DFT results

| Compound | Symmetry | Case | Functional | Remark | Result |
|---|---|---|---|---|---|
| Mg3BN3 (magnesium boronitride) | P4/mmm | CB electrons | r2SCAN+SOC | The undoped crystal's own electrons and holes change the coefficient by 10 μV/K or more up to 10¹⁸ per cm³ at 600 K and up to 10¹⁹ at 900 K, and the second set's often at heavier doping and lower temperature too. Those values hang on the gap, and on giving electrons and holes the same relaxation time. r2SCAN usually makes a gap too narrow. HSE06 gives these bands a gap of 1.26 eV | (PF/τ)_max (300 K) 2.4 ×10¹⁰ W/(m K² s); (PF/τ)_max (600 K) 6.7 ×10¹⁰ W/(m K² s); (PF/τ)_max (900 K) 12 ×10¹⁰ W/(m K² s) |
| monoclinic sodium metathioantimonite | C2/c | p-type conduction | HSE06+SOC | - | maximum power factor divided by relaxation time at 600 K with a Seebeck coefficient magnitude of at least 100 μV/K 7.9 ×10¹⁰ W/(m K² s); maximum power factor divided by relaxation time at 900 K with a Seebeck coefficient magnitude of at least 100 μV/K 18 ×10¹⁰ W/(m K² s) |
| BaCu2P2S6 | P-1 | CB electrons | r2SCAN+SOC | - | (PF/τ)_max (300 K) 13 ×10¹⁰ W/(m K² s); (PF/τ)_max (600 K) 30 ×10¹⁰ W/(m K² s); (PF/τ)_max (900 K) 40 ×10¹⁰ W/(m K² s) |
| Cs2TeI6 (cesium hexaiodotellurate(IV)) | Fm-3m | CB electrons | HSE06+SOC | - | (PF/τ)_max (300 K) 8.7 ×10¹⁰ W/(m K² s); (PF/τ)_max (600 K) 22 ×10¹⁰ W/(m K² s); (PF/τ)_max (900 K) 34 ×10¹⁰ W/(m K² s) |